Simulation summary

Calculations on Sc3Hf/a-HfO2 with DFT (r2SCAN) (remark: a learned potential made the glass) yield a work function of the parted electrode of 3.19 eV and a unrelaxed work of separation of 4.28 J/m².

Calculations on crystalline ZrAlC2/a-HfO2 with DFT (r2SCAN) (remark: a learned potential made the glass) yield a work function of the parted electrode of 3.953 eV and a unrelaxed work of separation of 3.289 J/m².

With DFT (r2SCAN), we obtain for crystalline RuTa on amorphous HfO2 (remark: a learned potential made the glass) a work function of the parted electrode of 4.320 eV and a unrelaxed work of separation of 3.400 J/m².

Calculations on largely disordered BaRu/a-HfO2 with DFT (r2SCAN) (remark: a learned potential made the glass) yield a work function of the parted electrode of 2.439 eV and a unrelaxed work of separation of 2.724 J/m².

Calculations on W3Ta/a-Al2O3 with DFT (r2SCAN) (remark: a learned potential made the glass) yield a work function of the parted electrode of 4.163 eV and a unrelaxed work of separation of 2.922 J/m².

With DFT (r2SCAN), we obtain for largely disordered Cu3Sc/a-Al2O3 (remark: a learned potential made the glass) a work function of the parted electrode of 3.171 eV and a unrelaxed work of separation of 2.922 J/m².

Calculations on crystalline Zr3HfC4 on amorphous HfO2 with DFT (r2SCAN) (remark: a learned potential made the glass) yield a work function of the parted electrode of 3.853 eV and a unrelaxed work of separation of 2.023 J/m².

Calculations on Nb3Sb on amorphous ZrO2 with DFT (r2SCAN) (remark: a learned potential made the glass) yield a work function of the parted electrode of 3.949 eV and a unrelaxed work of separation of 1.294 J/m².

With DFT (r2SCAN), we obtain for largely disordered Y3Ni/a-ZrO2, interfacial oxygen 2 nm⁻² (remark: a learned potential made the glass) a work function of the parted electrode of 3.068 eV and a unrelaxed work of separation of 4.652 J/m².

Calculations on crystalline Ru3Al/a-ZrO2, interfacial oxygen 4.5 nm⁻² with DFT (r2SCAN) (remark: a learned potential made the glass) yield a work function of the parted electrode of 5.411 eV and a unrelaxed work of separation of 2.341 J/m².

With DFT (r2SCAN), we obtain for crystalline AlRu/a-HfO2, interfacial oxygen 7 nm⁻² (remark: a learned potential made the glass) a work function of the parted electrode of 4.825 eV and a unrelaxed work of separation of 2.691 J/m².